crystal; symmetry; method; result
tetragonal AsNi5Zn2; I4/mmm; DFT-r2SCAN; "unit cell volume (Z = 2) 182.2 Å³; volume per atom 11.39 Å³"
trigonal As2CSe5Si; P3m1; rev-vdW-DF2; unit cell volume (Z = 1) 180.7 Å³
cubic Cu2O (dicopper oxide); Pn-3m; r2SCAN0; "unit cell volume 77.37 Å³; number of formula units Z 2"
beta-NaFeO2-type LISe; -; DFT-PBE; "unit cell volume 434.2 Å³; number of formula units Z 4"
cubic Ba2CrO6Ru; Fm-3m; r2SCAN+U; unit cell volume (40 atoms) 504.4 Å³
rhombohedral CdMg3Te4; R3m; BEEF-vdW; "unit cell volume (hexagonal axes) 850.7 Å³; number of formula units Z 3"
FeS; P63/mmc; SevenNet-0 (machine-learned potential); "unit cell volume (4 atoms) 49.98 Å³; volume per atom 12.49 Å³"
CrB-type GeY; Cmcm; DFT-PBEsol; "unit cell volume 176.0 Å³; number of atoms in the cell 8; volume per atom 22.00 Å³"
hexagonal AsNi2Sb; P-6m2; SCAN; "unit cell volume 61.31 Å³; number of formula units Z 1"
cubic K2O6OsSr; Fm-3m; DFT-r2SCAN; "unit cell volume 630.9 Å³; number of atoms in the cell 40; volume per atom 15.77 Å³"
orthorhombic BiCuS2; Amm2; DFT-PBEsol; unit cell volume (8 atoms) 156.5 Å³
hexagonal BaCaOTe; P6_3mc; SevenNet-0 (machine-learned potential); unit cell volume (Z = 2) 254.1 Å³
tetragonal GeHfLa; P4/nmm; optB86b-vdW; unit cell volume (Z = 2) 148.5 Å³
La4Mg2PdAl3; Immm; DFT-r2SCAN; unit cell volume (40 atoms) 1106 Å³
hexagonal Au2Ga; P6_3/mmc; DFT-r2SCAN; unit cell volume (6 atoms) 114.0 Å³
orthorhombic Hg3MgS3Te; Pmn2_1; r2SCAN+SOC; "unit cell volume 434.0 Å³; number of formula units Z 2"